Calculated properties

Q: What does r2SCAN+U+rVV10 give for dittmarite-type KMnPO4·H2O?
A: The magnetic moment is 0.00 μB per formula unit.

Q: What does DFT-PBE give for LiFePO4 (Fdd2) (remark: another spin order may be lower)?
A: The magnetic moment is 4.00 μB per formula unit.